Q: What does MACE-MPA-0 (machine-learned potential) give for Ti₂PdCu [Pmm2, orthorhombic]?
A: The conventional cell volume is 60.04 Å³ and the number of atoms in the cell is 4.